Calculated properties

r2SCAN run on Ca5Si4 [C2/m] finished: imaginary part of the dielectric constant due to interband transitions at 0.5 eV = 12, imaginary part of the dielectric constant due to interband transitions at 0.75 eV = 11, imaginary part of the dielectric constant due to interband transitions at 1 eV = 7.7, imaginary part of the dielectric constant due to interband transitions at 1.25 eV = 6.7, imaginary part of the dielectric constant due to interband transitions at 1.5 eV = 9.5, imaginary part of the dielectric constant due to interband transitions at 2 eV = 12
r²SCAN+rVV10 run on intermetallic SnBi3 [Pmmn, #59] finished: imaginary part of the dielectric constant due to interband transitions at 0.5 eV = 82, imaginary part of the dielectric constant due to interband transitions at 0.75 eV = 51, imaginary part of the dielectric constant due to interband transitions at 1 eV = 30, imaginary part of the dielectric constant due to interband transitions at 1.25 eV = 36, imaginary part of the dielectric constant due to interband transitions at 1.5 eV = 54, imaginary part of the dielectric constant due to interband transitions at 2 eV = 31